First-principles data

Q: What does DFT (r2SCAN) give for rhombohedral Sc₈C₃NS₄ in R3̄m, #166?
A: The avg. Bader vol. (Sc) is 9.7 Å3, the avg. Bader vol. (C) is 17.9 Å3, the avg. Bader vol. (N) is 16.2 Å3 and the avg. Bader vol. (S) is 23.0 Å3.

Task: estimate the hybrid DFT (HSE06) result for Al substituting for Ga (Al_Ga) in hexagonal SrGaSi (strontium gallium silicide) in P6̄m2, #187 (on 1 of 8 sublattice sites).
Answer: ΔE_sub 0.20 eV

Task: estimate the PET-OMat-S (machine-learned potential) result for monoclinic Sc₂Si₃Ge in Pm, #6 (remark: without LO-TO splitting).
Answer: highest Γ-point phonon frequency 415 1/cm

Task: estimate the r²SCAN+SOC result for TlSrLaBr6 in P-31c.
Answer: energy separation of the spin-split valence bands 0.00 meV, spin-splitting coefficient αVB 0.00 eV Å, CB spin splitting 0.00 meV and spin-splitting parameter α of the conduction band 0.00 eV Å

Task: estimate the rev-vdW-DF2 result for orthorhombic intermetallic Co₂Sn₃Pb in Fmm2, #42.
Answer: DOS within ~0.2 eV of EF 0.573 states/eV per atom

Q: What does DFT (r2SCAN) give for boron phosphide (001) contacted by Hf₂Au?
A: The specific interfacial energy is 0.80 J/m².

Q: What does DFT (r2SCAN) give for Y4Ni3Cu in Pmm2?
A: The volume-specific absorption cross-section σ_abs/V of a small sphere in H₂O (400–700 nm) is 20 μm²/μm³ and the volume-specific absorption cross-section σ_abs/V of a small sphere in H₂O (700–1350 nm) is 5.4 μm²/μm³.

Q: What does r²SCAN+SOC give for conduction-band electrons in monoclinic BaSn₂S₃ (barium tin sulfide) in P2₁/m, #11?
A: The peak thermoelectric power factor per relaxation time at 300 K is 7.9 ×10¹⁰ W/(m K² s), the peak thermoelectric power factor per relaxation time at 600 K is 12 ×10¹⁰ W/(m K² s) and the peak thermoelectric power factor per relaxation time at 900 K is 15 ×10¹⁰ W/(m K² s).

Q: What does HSE06+BSE give for rhombohedral TlIF₆ in R3̄m, #166 (using the CsIF₆ cell parameters)?
A: The Eb^exc of the direct-exciton ground state is 1.843 eV, the energy of the lowest optically active exciton is 3.038 eV, the strong-absorption edge at α = 10 × 10⁴ cm⁻¹ is 2.929 eV, the reflectance (589 nm) is 8.674 % and the n at 589 nm is 1.835.

Q: What does r²SCAN with HSE06 band edges give for O on P's site in chalcopyrite MgSiP2 in I-42d?
A: The (+1/0) defect level above the top of the valence band is 0.97 eV, the donor ionization energy (+1/0) is 1.03 eV, the acceptor ionization energy (0/-1) is 1.67 eV and the (0/-1) defect level below the bottom of the conduction band is 0.33 eV.

Q: What does r²SCAN+U give for rhombohedral NiSnO₃ (nickel tin oxide) in R3c, #161 (absolute temperature 300 K)?
A: The cubic anharmonic force as a percentage of the harmonic force at classical thermal displacements is 15, the percentage contribution of four-phonon processes to the scattering of heat-carrying phonons is 3 and the percentage of lattice thermal conductivity from wave-like tunnelling is 1.

Q: What does DFT (r2SCAN) give for rhombohedral intermetallic SrCuAl₂ in R3m, #160?
A: The shortest Cu–Al bond length is 2.48 Å and the shortest Sr–Cu bond length is 3.20 Å.

Task: estimate the hybrid DFT (HSE06) result for LaP3O9 in Cc.
Answer: theoretical bandgap energy 7.48 eV

Task: estimate the r²SCAN+rVV10 result for rhombohedral GeSe in R3̄m, #166.
Answer: interband part of Im ε(ω) at a photon energy of 3 eV 16 and interband part of Im ε(ω) at a photon energy of 5 eV 12

Task: estimate the DFT (r2SCAN) result for orthorhombic intermetallic Ca₂Ag₃Sn₅ in Cmc2₁, #36.
Answer: plasma frequency ωp 3.14 eV, vF,rms 4.88 ×10⁵ m/s, ρλ 26.0 ×10⁻¹⁶ Ω m², plasma frequency along the direction where it is lowest 2.37 eV, Drude plasma energy (maximum over directions) 3.68 eV and resistivity–mean free path product along the best axis 19.9 ×10⁻¹⁶ Ω m²

Q: What does optB88-vdW give for ScMnPb in P4/nmm?
A: The magnetization M is 1.20 μB/atom.